CuGa0.25Al0.75Te2 [I-42d], randomly mixed alloy by r2SCAN+rVV10 → ΔH_mix 0.4 meV per atom, mixing enthalpy interaction parameter 0.008 eV per shared site, D_calc 5.48 g/cc, excess volume relative to Vegard's law 0.0 %